{"formula": "La4Ir2Ge", "sg": "I-42d", "xc": "DFT-r2SCAN", "Re ε_r at 633 nm wavelength": 6.1, "ε″(633 nm)": 23}
{"formula": "beta-zinc diphosphide", "case": "Si atom occupying a P lattice site, 4e (0.08, 0.74, 0.89)", "xc": "DD-RSH-CAM", "emission bandwidth at 300 K for hole capture by a center of charge -1 [eV]": 0.23}
{"formula": "Bi2ZnZrO6", "sg": "R3", "case": "Zr-on-Zn antisite", "xc": "r²SCAN with HSE06 band edges", "remark": "further charges may be stable", "0–0 transition energy for hole capture starting from charge state 0 [eV]": 3.04, "relaxation energy for hole capture in charge state 0 [eV]": 0.72, "mean phonon energy E_ph for capture of a hole by the 0 charge state [meV]": 46, "lower-bound estimate of the Huang–Rhys parameter S for hole trapping in charge state 0": 15.7, "classical hole capture barrier from the configuration coordinate diagram (initial charge 0) [eV]": 1.87, "PL band maximum ħω_max for radiative capture of a VBM hole in charge state 0 [eV]": 2.32}
{"formula": "KRhVS3", "sg": "P21/m", "xc": "DFT-r2SCAN", "theoretical lowest direct bandgap [eV]": 0.45}
{"formula": "IrSi3P3", "sg": "P2_1", "xc": "r²SCAN shifted to the HSE06 gap", "index of refraction at 589 nm approximately perpendicular to the bc-plane": 4.09, "refractive index along the b axis at 589 nm": 4.13, "589 nm refractive index for polarization 10° off the c-axis": 4.23}
{"formula": "V2O3F3", "sg": "P1", "xc": "r²SCAN+U shifted to the HSE06 gap", "energy at which direct absorption first reaches 1 per micrometre [eV]": 3.02, "theoretical absorption threshold measured from the band-gap energy [eV]": 0.05, "energy at which direct absorption first reaches 10 per micrometre [eV]": 3.16, "direct-transition absorption coefficient α(589 nm) [per μm]": 0.00, "ideal solar cell efficiency η (thickness L = 0.5 μm, direct absorption) [%]": 4.3}
{"formula": "ordered SrPt2Sn1.5Si0.5", "sg": "P-4m2", "xc": "DFT-r2SCAN", "density of electronic states at ε_F [per eV per atom]": 0.41}
{"formula": "Ca3AgAu6Ge4", "sg": "Imm2", "xc": "DFT-r2SCAN", "intraband plasma frequency [eV]": 3.62, "Fermi-surface rms average of v_F [×10⁵ m/s]": 5.73, "ρλ [×10⁻¹⁶ Ω m²]": 23.7, "min. plasma freq. [eV]": 2.79, "largest principal value of ω_p [eV]": 4.75, "best-axis ρλ [×10⁻¹⁶ Ω m²]": 13.9}
{"formula": "Sn2As2Te5", "sg": "P-3m1", "xc": "DFT-HSE06", "theoretical lowest direct bandgap [eV]": 0.30}
{"formula": "NiPd2Cu", "sg": "P4/mmm", "xc": "DFT-PBEsol", "volume [Å^3/atom]": 13}
{"formula": "NiIrTe6", "sg": "R-3", "xc": "DFT-r2SCAN", "Ni 3d PDOS at E_F (states/eV/Ni atom)": 0.67, "Ir 5d PDOS at E_F (states/eV/Ir atom)": 0.52, "Te 5s PDOS at E_F (states/eV/Te atom)": 0.033, "Te 5p PDOS at E_F (states/eV/Te atom)": 0.49}
{"formula": "Bi2TaAsO8", "sg": "P2/c", "xc": "DFT-r2SCAN", "mean bond length between the As site and its 4 nearest neighbours [Å]": 1.705}
{"formula": "L12-ordered CuAu3(100) deposited on tetragonal AgLaOS(102)", "xc": "r²SCAN+rVV10 with HSE06 band edges", "remark": "this method failed a lab check: a barrier's change between two metals on one substrate", "φ_Bn [eV]": 1.25, "φ_Bp [eV]": 1.15}
{"formula": "RbBaPS4", "sg": "Pnma", "xc": "r²SCAN+rVV10", "single-crystal elastic constant C11 [GPa]": 32.5, "single-crystal elastic constant C12 [GPa]": 7.5, "single-crystal elastic constant C13 [GPa]": 24.2, "single-crystal elastic constant C22 [GPa]": 60.6, "single-crystal elastic constant C23 [GPa]": 13.8, "single-crystal elastic constant C33 [GPa]": 38.7}
{"formula": "(10-11)-oriented scandium(III) telluride surface", "sg": "R-3c", "case": "thickness t = 8.9 Å", "xc": "SCAN+rVV10", "remark": "doubtful: it includes the strain energy of another functional's geometry", "surface energy [J/m^2]": 0.8}
{"formula": "(10-10)-oriented Ca3Mg2Cu2Sb4 surface", "sg": "P-3m1", "case": "terminated by a half-occupied layer of Ca over MgCuSb2, from the bulk band edges", "xc": "r²SCAN+rVV10", "VBM depth below vacuum [eV]": 2.4}